Simulation summary

Q: What does r2SCAN give for CaMgZn₁₁ (C2/m)?
A: The electronic density of states at the Fermi level N(EF) is 0.27 per eV per atom.

Q: What does r2SCAN+U+rVV10 give for RbNaMnCl₆ (P312)?
A: The calculated min. direct gap is 1.48 eV.

Q: What does r2SCANh give for Cd₂HgSnTe₄ (P1)?
A: The calculated energy gap is 1.0 eV.

Task: estimate the r2SCAN+DMFT at 600 K with a fixed double counting result for VCrAl (I4mm) (double counting: fixed, bands: r2scan, kelvin: 600).
Answer: share of the density of states projected onto magnetic ions at the poorer gap edge in dynamical mean-field theory (0 if there is no gap or a wide band sets it) 0.00 %

Q: What does MGGAC give for M'-type YTaO₄ ([010], [001] shear strain component = +2.4%)?
A: The average electron effective mass is 1.80 m_e.

Task: estimate the r2SCAN+U+rVV10 result for C₄H₂₀Cl₄CoN₂O₄ (P1̄).
Answer: hole effective mass along [100] 1.9 m_e

Task: estimate the r2SCAN result for HfWGa (Pmmn).
Answer: elastic stiffness C11 235 GPa, elastic stiffness C12 205 GPa, elastic stiffness C13 99.8 GPa, elastic stiffness C22 237 GPa, elastic stiffness C23 108 GPa and elastic stiffness C33 342 GPa

Q: What does PBEsol+DMFT give for Cr₂MoRh₆Pt₃ (C2/m)?
A: The long-time d-shell moment in the paramagnet (maximum over sites) is 2.922 Bohr magnetons and the highest instantaneous on-site magnetic moment of the d electrons is 3.357 Bohr magnetons.

Task: estimate the r2SCAN+rVV10 result for Sr₅Bi₂O₂ (P4/mmm).
Answer: average phonon frequency of the Sr atoms 116 cm^-1, average phonon frequency of the Bi atoms 70 cm^-1 and average phonon frequency of the O atoms 291 cm^-1

Q: What does r2SCAN give for Pt₄Ge₅ (P2₁/m)?
A: The enthalpy of formation is -0.3 eV/atom.

Task: estimate the HSE06 result for a missing antimony atom (V_Sb) in double perovskite Sr₂YSbO₆.
Answer: (-1/-3) transition level above the valence band 2.60 eV, (-1/-3) transition level below the conduction band 3.17 eV, (-3/-5) transition level above the valence band 2.60 eV and (-3/-5) transition level below the conduction band 3.17 eV

Task: estimate the r2SCAN+U result for Li₄CrCl₆F (R3) (remark: the magnetic order is undecided).
Answer: net magnetic moment μ 0.0 μB/atom

Task: estimate the r2SCAN result for Nb₅Ga₃ (I4/mcm).
Answer: net magnetic moment μ 0.0 μB/atom

Task: estimate the r2SCAN result for Cu₂CdSnSe₃S (Cm).
Answer: theoretical density 5.51 g/cm3, decomposition energy (negative if stable) 13 meV per atom and cohesive energy per atom 3.30 eV/atom

Q: What does r2SCAN with HSE06's shift give for Ga-Si-In-O glass (cation ratio Ga:Si:In = 83:9:8) (remark: a learned potential made the glass)?
A: The n at 633 nm is 1.860.

Q: What does r2SCAN give for TiV₆Cr₂ (C2/m)?
A: The μ_0M_s is 0.18 T and the spin polarisation P(EF) is 4 %.